Computed values

Compound  Space group  Theory  Conduction-band density-of-states effective mass [m_e]  Effective conduction band density of states (300 K) [cm⁻³]  Separation between the lowest conduction band and the next one of the same spin [eV]  Energy separation to the opposite-spin conduction band minimum [eV]  Hole effective mass m_h* [m_e]  Hole DOS effective mass [m_e]
KCrVBr6  P-31c  r²SCAN+U+rVV10  9.4  7.2e+20  0.00  1.64  33  15